{"compound": "tetragonal Cs2I5PaS", "space_group": "I4mm, #107", "method": "r2SCAN with spin–orbit coupling", "valence-band spin-splitting energy [meV]": 20, "valence-band spin-splitting coefficient α [eV Å]": 0.08, "SOC-induced conduction-band spin splitting [meV]": 9, "spin-splitting strength α in the conduction band [eV Å]": 0.06}
{"compound": "monoclinic CsInF4·2H2O", "space_group": "C2/c, #15", "method": "r2SCAN with spin–orbit coupling", "valence-band spin-splitting energy [meV]": 0.00, "valence-band spin-splitting coefficient α [eV Å]": 0.00, "SOC-induced conduction-band spin splitting [meV]": 0.00, "spin-splitting strength α in the conduction band [eV Å]": 0.00}
{"compound": "KIn2F7", "space_group": "Immm", "method": "r2SCAN with spin–orbit coupling", "valence-band spin-splitting energy [meV]": 0.00, "valence-band spin-splitting coefficient α [eV Å]": 0.00, "SOC-induced conduction-band spin splitting [meV]": 0.00, "spin-splitting strength α in the conduction band [eV Å]": 0.00}
{"compound": "Sr3Ga3NbSi2O14", "space_group": "P321", "method": "r2SCAN with spin–orbit coupling", "valence-band spin-splitting energy [meV]": 12, "SOC-induced conduction-band spin splitting [meV]": 0.00}
{"compound": "monoclinic Ag2Hg2O12Te3", "space_group": "P2_1/c, #14", "method": "r2SCAN with spin–orbit coupling", "valence-band spin-splitting energy [meV]": 0.00, "valence-band spin-splitting coefficient α [eV Å]": 0.00, "SOC-induced conduction-band spin splitting [meV]": 0.00, "spin-splitting strength α in the conduction band [eV Å]": 0.00}
{"compound": "monoclinic C14H13N3O6", "space_group": "P2_1, #4", "method": "r2SCAN with spin–orbit coupling", "valence-band spin-splitting energy [meV]": 0.00, "SOC-induced conduction-band spin splitting [meV]": 0.00}
{"compound": "triclinic calcium bismuth fluoride CaBi2F12", "space_group": "P-1, #2", "method": "r2SCAN with spin–orbit coupling", "valence-band spin-splitting energy [meV]": 0.00, "valence-band spin-splitting coefficient α [eV Å]": 0.00, "SOC-induced conduction-band spin splitting [meV]": 0.00, "spin-splitting strength α in the conduction band [eV Å]": 0.00}
{"compound": "triclinic C18H16FN", "space_group": "P-1, #2", "method": "r2SCAN with spin–orbit coupling", "valence-band spin-splitting energy [meV]": 0.00, "valence-band spin-splitting coefficient α [eV Å]": 0.00, "SOC-induced conduction-band spin splitting [meV]": 0.00, "spin-splitting strength α in the conduction band [eV Å]": 0.00}
{"compound": "triclinic C15H11NO3", "space_group": "P-1, #2", "method": "r2SCAN with spin–orbit coupling", "valence-band spin-splitting energy [meV]": 0.00, "valence-band spin-splitting coefficient α [eV Å]": 0.00, "SOC-induced conduction-band spin splitting [meV]": 0.00, "spin-splitting strength α in the conduction band [eV Å]": 0.00}
{"compound": "tetragonal hafnium iron palladium antimonide Hf2FePdSb2", "space_group": "I-42d, #122", "method": "r2SCAN with spin–orbit coupling", "valence-band spin-splitting energy [meV]": 6, "SOC-induced conduction-band spin splitting [meV]": 1}
{"compound": "monoclinic B2Li4N4Ra", "space_group": "C2/c, #15", "method": "r2SCAN with spin–orbit coupling", "valence-band spin-splitting energy [meV]": 0.00, "valence-band spin-splitting coefficient α [eV Å]": 0.00, "SOC-induced conduction-band spin splitting [meV]": 0.00, "spin-splitting strength α in the conduction band [eV Å]": 0.00}
{"compound": "ZnGa2TeO6", "space_group": "C2/c", "method": "r2SCAN with spin–orbit coupling", "valence-band spin-splitting energy [meV]": 0.00, "valence-band spin-splitting coefficient α [eV Å]": 0.00, "SOC-induced conduction-band spin splitting [meV]": 0.00, "spin-splitting strength α in the conduction band [eV Å]": 0.00}
{"compound": "triclinic C16H8F8I4S2", "space_group": "P-1, #2", "method": "r2SCAN with spin–orbit coupling", "valence-band spin-splitting energy [meV]": 0.00, "valence-band spin-splitting coefficient α [eV Å]": 0.00, "SOC-induced conduction-band spin splitting [meV]": 0.00, "spin-splitting strength α in the conduction band [eV Å]": 0.00}
{"compound": "monoclinic ZnMoO4 (zinc molybdate)", "space_group": "C2/m, #12", "method": "r2SCAN with spin–orbit coupling", "valence-band spin-splitting energy [meV]": 0.00, "valence-band spin-splitting coefficient α [eV Å]": 0.00, "SOC-induced conduction-band spin splitting [meV]": 0.00, "spin-splitting strength α in the conduction band [eV Å]": 0.00}
{"compound": "tetragonal OSeZr", "space_group": "P4/nmm, #129", "method": "r2SCAN with spin–orbit coupling", "valence-band spin-splitting energy [meV]": 0.00, "valence-band spin-splitting coefficient α [eV Å]": 0.00, "SOC-induced conduction-band spin splitting [meV]": 0.00, "spin-splitting strength α in the conduction band [eV Å]": 0.00}
{"compound": "tetragonal thallium silver gallium sulfide TlAg2GaS4", "space_group": "I-4, #82", "method": "r2SCAN with spin–orbit coupling", "valence-band spin-splitting energy [meV]": 16, "valence-band spin-splitting coefficient α [eV Å]": 0.20, "SOC-induced conduction-band spin splitting [meV]": 0.00, "spin-splitting strength α in the conduction band [eV Å]": 0.12}
{"compound": "cubic cesium rubidium bismuth fluoride Cs2RbBiF6", "space_group": "Fm-3m, #225", "method": "r2SCAN with spin–orbit coupling", "valence-band spin-splitting energy [meV]": 0.00, "valence-band spin-splitting coefficient α [eV Å]": 0.00, "SOC-induced conduction-band spin splitting [meV]": 0.00, "spin-splitting strength α in the conduction band [eV Å]": 0.00}
{"compound": "monoclinic bismuth indium oxide BiInO4", "space_group": "P2/c, #13", "method": "r2SCAN with spin–orbit coupling", "valence-band spin-splitting energy [meV]": 0.00, "valence-band spin-splitting coefficient α [eV Å]": 0.00, "SOC-induced conduction-band spin splitting [meV]": 0.00, "spin-splitting strength α in the conduction band [eV Å]": 0.00}
{"compound": "triclinic BaSiTe3", "space_group": "P-1, #2", "method": "r2SCAN with spin–orbit coupling", "valence-band spin-splitting energy [meV]": 0.00, "valence-band spin-splitting coefficient α [eV Å]": 0.00, "SOC-induced conduction-band spin splitting [meV]": 0.00, "spin-splitting strength α in the conduction band [eV Å]": 0.00}
{"compound": "Rb3Ca2PbBr9", "space_group": "P-3m1", "method": "r2SCAN with spin–orbit coupling", "valence-band spin-splitting energy [meV]": 0.00, "valence-band spin-splitting coefficient α [eV Å]": 0.00, "SOC-induced conduction-band spin splitting [meV]": 0.00, "spin-splitting strength α in the conduction band [eV Å]": 0.00}
{"compound": "monoclinic C4H8F4O2Te", "space_group": "C2/c, #15", "method": "r2SCAN with spin–orbit coupling", "valence-band spin-splitting energy [meV]": 0.00, "valence-band spin-splitting coefficient α [eV Å]": 0.00, "SOC-induced conduction-band spin splitting [meV]": 0.00, "spin-splitting strength α in the conduction band [eV Å]": 0.00}
{"compound": "rhombohedral B2O6RaTi", "space_group": "R-3m, #166", "method": "r2SCAN with spin–orbit coupling", "valence-band spin-splitting energy [meV]": 0.00, "valence-band spin-splitting coefficient α [eV Å]": 0.00, "SOC-induced conduction-band spin splitting [meV]": 0.00, "spin-splitting strength α in the conduction band [eV Å]": 0.00}
{"compound": "hexagonal CFMgO3Rb", "space_group": "P-62m, #189", "method": "r2SCAN with spin–orbit coupling", "valence-band spin-splitting energy [meV]": 0.00, "SOC-induced conduction-band spin splitting [meV]": 0.00}
{"compound": "triclinic WNCl3 (tungsten nitride trichloride)", "space_group": "P-1, #2", "method": "r2SCAN with spin–orbit coupling", "valence-band spin-splitting energy [meV]": 0.00, "valence-band spin-splitting coefficient α [eV Å]": 0.00, "SOC-induced conduction-band spin splitting [meV]": 0.00, "spin-splitting strength α in the conduction band [eV Å]": 0.00}